Computed values

VNiSi [F-43m]
functional: PBE
unit cell volume: 164.7 Å³
number of atoms in the cell: 12

yttrium zirconium bismuth antimonide (Y4Zr4Bi3Sb) [Amm2]
functional: r2SCAN
unit cell volume (Z = 2): 630.5 Å³

Ag2CuAsS4 [Aem2]
functional: MACE-MPA-0 (machine-learned potential)
unit cell volume (32 atoms): 686.1 Å³

CoSi2 [I4/mcm]
functional: PET-OMat-S (machine-learned potential)
unit cell volume: 146.2 Å³
number of formula units Z: 4

Ir-Sn-Pb compound Ir2SnPb [Amm2]
functional: BEEF-vdW
unit cell volume (8 atoms): 169.5 Å³

hafnium ruthenium phosphide (HfRu2P2) [I4/mmm]
functional: PBEsol
unit cell volume: 142.9 Å³
number of atoms in the cell: 10
volume per atom: 14.29 Å³

Zn2Y [Fd-3m]
functional: PBEsol
unit cell volume (24 atoms): 438.6 Å³

Mn-Ni-Co compound MnNi3Co [I4mm]
functional: SevenNet-l3i5 (machine-learned potential)
unit cell volume: 112.1 Å³
number of atoms in the cell: 10
volume per atom: 11.21 Å³